DFT results

We ran r²SCAN on a magnesium substitutional on hafnium neighboring a strontium substitutional on hafnium in orthorhombic hafnia (space group Pca2<sub>1</sub>, #29) (remark: the host may rearrange around Mg_Hf–Sr_Hf(0); the host may rearrange around Mg_Hf–Sr_Hf(-2)) and found that its (0/-2) charge transition level above the VBM is 0.62 eV. When orthorhombic ScGaSi (space group Cmcm, #63) is calculated with r²SCAN, the bare conduction-electron plasma energy E<sub>p</sub> is 5.52 eV, the smallest eigenvalue of the unscreened plasma frequency tensor is 4.06 eV, the lowest plasmon energy is 15.91 eV, the α<sub>s</sub> (opaque sample) is 36 %, the T<sub>vis</sub> of a 10 nm film is 20 % and the energy width ΔE of the hyperbolic window is 0.00 eV. We ran HSE06 on monoclinic RbCd(SCN)<sub>3</sub> (space group P2<sub>1</sub>/c, #14) and found that its computed E<sub>g</sub>^dir is 4.48 eV and its computed band gap with SOC is 4.48 eV. We ran r²SCAN on triclinic Cu<sub>3</sub>ZnW<sub>4</sub>O<sub>16</sub> (space group P1, #1) and found that its elastic stiffness constant C<sub>44</sub> is 71.1 GPa, its elastic stiffness constant C<sub>55</sub> is 46.2 GPa, its elastic stiffness constant C<sub>66</sub> is 74.0 GPa, its elastic stiffness constant C<sub>14</sub> is -8.1 GPa, its elastic stiffness constant C<sub>15</sub> is -46.5 GPa and its elastic stiffness constant C<sub>16</sub> is -33.1 GPa. When PtSi(101) on top of Cu<sub>2</sub>S(100) is calculated with r2SCAN+rVV10, the d<sub>min</sub> (film–substrate) is 2.26 Å and the interface dipole Δ is -0.11 eV. When cubic HfZn<sub>7</sub> (space group Fm-3m, #225) is calculated with AM05, the cell volume per atom is 15.0 Å3/atom. When orthorhombic barium metaniobate (space group C222<sub>1</sub>, #20) is calculated with r2SCAN shifted to the HSE06 gap, the direct absorption onset at α = 1 μm⁻¹ is 4.54 eV, the computed offset of the absorption onset above the band gap is 0.10 eV, the direct absorption onset at α = 10 μm⁻¹ is 4.94 eV, the linear absorption coefficient (direct transitions, 589 nm) is 0.00 per μm and the ideal solar conversion efficiency of a 0.5 micron thick PV cell without phonon-assisted absorption is 0.0 %. We ran r2SCAN+rVV10 on orthorhombic Nb<sub>5</sub>Mn (space group Cmmm, #65) and found that its cell volume per atom is 16.6 Å3/atom. We ran r2SCAN+rVV10 on Zr(0001) on top of GaSb(111)A (remark: this method failed a lab check: work of separation) and found that its separation work is 2.55 J/m2. When trigonal LaInTeO<sub>6</sub> (space group P312, #149) is calculated with r²SCAN (remark: signs depend on the cell's orientation), the electro-optic tensor element r<sub>22</sub> is 1.51 pm/V and the electro-optic tensor element r<sub>41</sub> is 0.47 pm/V. We ran rVV10 on tetragonal tin disulfide (space group I4/mmm, #139) and found that its lowest zone-center optical phonon frequency (negative if imaginary) is -36.09 cm^-1. When tetragonal BaAuGa<sub>2</sub>Al (space group I-4m2, #119) is calculated with HSE06, the cell volume per atom is 22.6 Å3/atom. When holes in the valence band of monoclinic Ca<sub>2</sub>Bi<sub>2</sub>O<sub>2</sub>S<sub>3</sub> (space group C2/m, #12) is calculated with r2SCAN with spin–orbit coupling, the maximum S²σ/τ at room temperature is 5.1 ×10¹⁰ W/(m K² s), the maximum S²σ/τ at 600 K is 16 ×10¹⁰ W/(m K² s) and the maximum S²σ/τ at 900 K is 27 ×10¹⁰ W/(m K² s). When AgZnNiF6 (space group C2/c) is calculated with r2SCAN+U and HSE06, the ε<sub>∞</sub> is 2.89, the ionic dielectric constant is 3.58, the n is 1.70, the birefringence is 0.122, the electronic zero-frequency reflectivity R(0) is 0.067 and the electronic polarizability is 10.4 Å³ per formula unit. We ran r2SCAN+rVV10 on UIn₂I₄Cl₂ (space group No. 12) and found that its occupation n_5s per In atom is 2.0, its In 5s-band center vs. VBM (occupied states) is -2.99 eV, its occupation n_5p per In atom is 0.9, its occupation n_6d per U atom is 2.3, its occupation n_5f per U atom is 2.9 and its U 5f-band center vs. VBM (occupied states) is -0.76 eV. When triclinic zirconium tetrafluoride (space group P-1, #2) is calculated with r²SCAN, the elastic stiffness constant C<sub>45</sub> is -4.4 GPa, the elastic stiffness constant C<sub>46</sub> is 2.2 GPa and the elastic stiffness constant C<sub>56</sub> is 13.4 GPa. We ran r²SCAN on monoclinic Pt<sub>8</sub>Zn<sub>2</sub>Ga (space group C2/m, #12) and found that its ρλ along the worst axis is 19.3 ×10⁻¹⁶ Ω m². When SrVMnP2 (space group I-4m2) is calculated with r²SCAN, the d ln μ/d ln V of the magnetic moment μ is 0.85 and the B is 62.1 GPa. When triclinic Fr<sub>2</sub>CuCr<sub>4</sub>O<sub>14</sub>·2H<sub>2</sub>O (space group P-1, #2) is calculated with r2SCAN+U, the Θ<sub>CW</sub> is 0.12 K. When interstitial O in SrSnO3 (space group Cmcm) is calculated with HSE06 (remark: further charges may be stable), the (+1/0) charge transition level above the VBM is 1.02 eV, the (+1/0) charge transition level below the CBM is 3.11 eV, the (0/-2) charge transition level above the VBM is 3.82 eV and the (0/-2) charge transition level below the CBM is 0.31 eV. When monoclinic zinc chromate (space group C2/m, #12) is calculated with r²SCAN, the valence-band separation E<sub>v1</sub> − E<sub>v2</sub> is 0.00 eV. When triclinic strontium pyrovanadate (space group P-1, #2) is calculated with r2SCAN with spin–orbit coupling, the valence-band spin splitting Δ<sub>v</sub> is 0.00 meV, the valence-band spin-splitting constant is 0.00 eV Å, the magnitude of the conduction-band spin splitting is 0.00 meV and the spin-splitting coefficient α<sub>CB</sub> is 0.00 eV Å. We ran r2SCAN with spin–orbit coupling on conduction electrons in alpha-gallium(III) oxide and found that its maximum S²σ/τ at room temperature is 2.1 ×10¹⁰ W/(m K² s), its maximum S²σ/τ at 600 K is 5.8 ×10¹⁰ W/(m K² s) and its maximum S²σ/τ at 900 K is 10 ×10¹⁰ W/(m K² s). When Rb3GeF7 (space group R-3m) is calculated with r²SCAN, the computed E<sub>g</sub>^dir is 5.25 eV.